First-principles data

r²SCAN+U gives triclinic BeNi2F9 in P1, No. 1 a cell volume V of 124.2 Å³ and a number of atoms in the cell of 12.
r²SCANh gives triclinic Bi3Ge5BTeO18 in P1, No. 1 a cell volume V (28 atoms) of 396.5 Å³ and a volume per atom of 14.16 Å³.
r²SCAN+rVV10 gives HgCd4Po5 in R3m a cell volume V (hexagonal axes) of 1133 Å³, a number of formula units Z of 3 and a volume per atom of 37.77 Å³.
PBE+D3(BJ) gives monoclinic As3P in Cm, No. 8 a cell volume V of 165.9 Å³, a number of formula units Z of 2 and a volume per atom of 20.73 Å³.
r2SCAN predicts that tetragonal LiBa2C3F in P4/mbm, No. 127 has a cell volume V (14 atoms) of 241.6 Å³.
r²SCAN+D4 predicts that monoclinic H4P2O3 in C2, No. 5 has a cell volume V (18 atoms) of 209.7 Å³.
PET-MAD-S 1.6 (machine-learned potential) gives CSi9 in I-4 a cell volume V (20 atoms) of 353.1 Å³.
r2SCAN gives hexagonal Y2Ge in P-62m, No. 189 a cell volume V (9 atoms) of 232.7 Å³.
rigid-ion Morse (force field) gives Zr3TiO8 in Pmm2 a cell volume V (12 atoms) of 135.9 Å³.
PBEsol predicts that HfTaO4 in P4/mmm has a cell volume V of 62.06 Å³, a number of formula units Z of 1 and a volume per atom of 10.34 Å³.
r2SCAN gives rhombohedral ScMo(BO3)2 in R-3, No. 148 a cell volume V (hexagonal axes, Z = 3) of 300.9 Å³.
PET-OMAD-S (machine-learned potential) gives rhombohedral Ca3Al2Te6 in R3, No. 146 a cell volume V (hexagonal axes, 33 atoms) of 1210 Å³.
r²SCAN+rVV10 predicts that monoclinic Pb2GeBr6 in C2/m, No. 12 has a cell volume V of 594.0 Å³ and a number of formula units Z of 2.
r2SCAN gives orthorhombic CaMgTl2Al in F222, No. 22 a cell volume V (Z = 4) of 509.1 Å³.
r²SCAN+SOC predicts that hexagonal BaAu in P63/mmc, No. 194 has a cell volume V (8 atoms) of 330.6 Å³.
r2SCAN gives W2CSi in Pmm2 a cell volume V (Z = 1) of 52.31 Å³.